First-principles data

According to r2SCAN meta-GGA, CaAu4As (F-43m) has an unscreened free-electron (Drude) plasma energy of 3.40 eV, a lowest bulk plasmon energy of 10.30 eV, an onset of interband transitions of 0.34 eV, a solar absorptance of an opaque sample of 50 %, a visible transmittance T_vis at a film thickness of 10 nm of 17 % and an avg. Im ε_inter for λ from 800 to 2500 nm of 19. According to r2SCAN meta-GGA, amorphous Ni54Ta40P6 (remark: a learned potential made the glass; some cells are partly ordered; this method failed its lab check) has a total thermal conductivity κ_tot at 100 K of 1.86 W m⁻¹ K⁻¹, a total thermal conductivity κ_tot at 150 K of 2.64 W m⁻¹ K⁻¹, a total thermal conductivity κ_tot at 200 K of 3.39 W m⁻¹ K⁻¹, a total thermal conductivity κ_tot at 250 K of 4.12 W m⁻¹ K⁻¹, a total thermal conductivity κ_tot at 400 K of 6.31 W m⁻¹ K⁻¹ and a total thermal conductivity κ_tot at 500 K of 7.78 W m⁻¹ K⁻¹.